DFT results

With r2SCAN, we obtain for Mg2Ir2Al (P4/mbm) a 11 component of the elastic stiffness tensor in Voigt notation of 240 GPa, a 12 component of the elastic stiffness tensor in Voigt notation of 162 GPa, a 13 component of the elastic stiffness tensor in Voigt notation of 55.8 GPa, a 33 component of the elastic stiffness tensor in Voigt notation of 188 GPa, a 44 component of the elastic stiffness tensor in Voigt notation of 47.7 GPa and a 66 component of the elastic stiffness tensor in Voigt notation of 101 GPa.

Calculations on Ge–As–Te–Se glass (28 at.% Ge, 31 at.% As, 16 at.% Te and 25 at.% Se) with r2SCAN+rVV10 (remark: a learned potential made the glass; its conductivities tend to be high) yield a minimum thermal conductivity κ_min at 300 K from the Cahill model of 0.31 W/m-K, a Cahill-Pohl lower limit to the thermal conductivity at high T of 0.32 W/m-K, a longitudinal wave velocity of 2.57 km s⁻¹ and a shear-wave velocity V_S of 1.42 km s⁻¹.

Calculations on La3CSb (Cmcm) with r2SCAN yield a volumetric mass density of 6.45 g/cm3, an energy relative to the most stable decomposition products of 45 meV per atom, a cohesive energy of 5.11 eV per atom and a total DOS at the Fermi energy of 0.59 per eV per atom.

With r2SCAN, we obtain for NaLiSb2S4 (C2) an energy separation between the two highest valence bands of 0.85 eV.

Calculations on the (021) facet of Hf2ZrO (Cc) with r2SCAN yield a r2SCAN-calculated energy of nondissociative adsorption of N2 of -4.07 eV.

Calculations on NaAg3ZrSe4 (P-43m) with r2SCAN yield a frequency of the lowest Γ-point optical mode (negative values denote imaginary frequencies) of 34.13 1/cm, an average high-frequency dielectric constant of 5.224, a zero-frequency electronic refractive index (directional average) of 2.286 and a signed birefringence (n_ε − n_ω) of 0.000.

Calculations on a TaN (10-11) (P-6m2)/CaMg2Sb2 (0001) Schottky contact with r2SCAN+rVV10 with HSE06 band edges (remark: this method failed a lab check: a barrier's change between two metals on one substrate) yield a barrier height Φ_Bn of 0.36 eV and a barrier height Φ_Bp of 0.81 eV.

With r2SCAN, we obtain for YGaTeO6 (P-31c) an energy separation between the two highest valence bands of 0.00 eV.

With r2SCAN+rVV10, we obtain for Ca2NiGe (R3m) a Ca-3d N(E_F) per eV per Ca atom of 0.35, a Ni-3d N(E_F) per eV per Ni atom of 0.55, a Ge-4s N(E_F) per eV per Ge atom of 0.024 and a Ge-4p N(E_F) per eV per Ge atom of 0.64.

Calculations on Eu(NH3)(BH4)2 (Pnma) with HSE06 yield a calculated band gap E_g of 3.71 eV.

Calculations on Fe2PtAl3 (P4/mmm) with PBEsol yield a cell volume per atom of 12.3 Å³ per atom.

Calculations on Sc3Au2 (P4/mbm) with r2SCAN yield a cell volume per atom of 20.8 Å³ per atom.

Calculations on KCeBr3 (C2/m) with r2SCAN+U yield a site-resolved magnetic moment (Ce) of 1.40 Bohr magnetons.

With strained cells' levels (r2SCAN, without spin-orbit coupling), we obtain for ordered Mg0.25Zn0.75Te (I-42m) (temperature: 300, bands: hse06, carriers: electrons, doping: 18) an electron deformation potential of 5.6 eV.

Calculations on K3CdB5O10 (P2_1/c) with r2SCAN yield an E_coh of 5.72 eV per atom.

With r2SCAN, we obtain for Li6Sr2Mg (P-3m1) a spin polarization of the current (negative for minority spin) of 0.00 %, a lowest Drude plasma frequency in any crystal direction of 3.52 eV, a ħω_p (largest principal component) of 3.78 eV, a product of bulk resistivity and electron mean free path of 21.4 10⁻¹⁶ Ω m², a (ρλ)_min (best transport axis) of 20.2 10⁻¹⁶ Ω m² and a ρ × λ (worst-case axis) of 22.0 10⁻¹⁶ Ω m².

With r2SCAN, we obtain for Sc2RuZn2 (I4/mmm) a B_0 of 101 GPa.

With r2SCAN, we obtain for Mg4NiIn (C2/c) a cell volume per atom of 20.4 Å³ per atom.

Calculations on LuSn2 (Cmcm) with r2SCAN yield a largest phonon frequency in the Brillouin zone of 167 1/cm, an average phonon wavenumber of 101 1/cm, a Debye characteristic temperature from the first moment of the phonon spectrum of 193 K, a width of the widest forbidden frequency range between phonon bands of 0 1/cm, a zero-point vibrational energy (ZPVE) of 18.7 meV per atom and a specific heat capacity at constant volume c_V (T = 298 K) of 0.178 kJ/(kg K).

With DD-RSH-CAM, we obtain for a Li-for-Zn substitution in YZnPO (R-3m) an acceptor level (0/-) above E_v of 0.02 eV and an acceptor level (0/-) below E_c of 2.26 eV.

With r2SCAN, we obtain for CuCr4VSe8 (F-43m) a magnetic moment per atom of 1.00 μ_B/atom.

Calculations on a crystalline Ti3HfN4 electrode on a-Al2O3 with r2SCAN with HSE06 band edges (remark: a learned potential made the glass; doubtful) yield a barrier height Φ_Bp of 5.096 eV.

With r2SCAN with spin–orbit coupling, we obtain for holes in C16H20FeN14S2 (P-1) (remark: The holes are so heavy that they may hop rather than move in bands, which the calculation assumes) a maximum power factor per unit relaxation time (PF/τ) at 300 K of 0.090 ×10¹⁰ W/(m K² s), a maximum power factor per unit relaxation time (PF/τ) at 600 K of 0.086 ×10¹⁰ W/(m K² s) and a maximum power factor per unit relaxation time (PF/τ) at 900 K of 0.091 ×10¹⁰ W/(m K² s).

Calculations on Ho3Ni6Ga2 (Im-3m) with r2SCAN yield a number of interstitial electrons per formula unit of 0.02.